With r2SCAN+U ΔSCF, scaled to measurement, we obtain for SrHI (space group P4/nmm) an energy of Eu²⁺'s lowest 4f-5d absorption of 2.64 eV and an energy of Eu²⁺'s 5d-4f emission of 2.22 eV.